Calculations on ScSiB (space group P-6m2) with r²SCAN yield a magnetic moment per formula unit of 0.00 μB.
Calculations on Zn₂Ir₅Ta (space group I4/mmm, No. 139) with r²SCAN yield a magnetic moment per formula unit of 0.00 μB.
Calculations on Ca3Mn2Ag2Bi4 (space group C2) with r2SCAN+rVV10 yield a magnetic moment per formula unit of 0.00 μB.
With revTPSS, we obtain for CrB-type MnB a magnetic moment per formula unit of 1.8 μB.
Calculations on CrZnF₄ (space group P-1, No. 2) with r2SCAN+U yield a magnetic moment per formula unit of 0.00 μB.
Calculations on AlRuBi₂O₆ (space group P4/mmm, No. 123) with PBE (remark: another spin order may be lower) yield a magnetic moment per formula unit of 1.12 μB.
Calculations on AgBa (space group Cmcm, No. 63) with r2SCAN+rVV10 yield a magnetic moment per formula unit of 0.00 μB.
With r²SCAN, we obtain for Zr₂Li₆O₇ (space group C2/c, No. 15) a magnetic moment per formula unit of 0.00 μB.
Calculations on α-Ga₅Fe₆ with r²SCAN yield a magnetic moment per formula unit of 14.85 μB.
Calculations on PdGeTeO₆ (space group C2, No. 5) with r²SCAN yield a magnetic moment per formula unit of 0.00 μB.
Calculations on RhZrP (space group Pnma, No. 62) with r²SCAN yield a magnetic moment per formula unit of 0.00 μB.
With BEEF-vdW, we obtain for NiScNd (space group Pnma, No. 62) (remark: 4f moments left out) a magnetic moment per formula unit of 0.00 μB.
With HSE06, we obtain for Ta₄SrO₁₁ (space group P6₃22, No. 182) a magnetic moment per formula unit of 0.00 μB.
With r2SCAN+rVV10, we obtain for IrKTe₂ (space group R-3m, No. 166) a magnetic moment per formula unit of 0.00 μB.
Calculations on Al₃Ga₂Cu₅O₁₀ (space group C2/m, No. 12) with r²SCAN yield a magnetic moment per formula unit of 0.00 μB.
With LDA, we obtain for TiReTe4 (space group P-6m2) a magnetic moment per formula unit of 0.00 μB.